DFT results

Within r²SCAN+U, Mn$_3$O$_2$F$_6$ in Pc, No. 7 is found to have a logarithmic volume derivative of the magnetic moment of 0.16 and a bulk modulus B of 81.5 GPa.